1. Y₃NbO₇ (space group P1̄): HSE06 electronic contribution to the dielectric constant 4.16, RI 2.04, birefringence Δn 0.067, below-gap reflectance 0.117, electronic part of the polarisability (αel) 17.9 Å³ per formula unit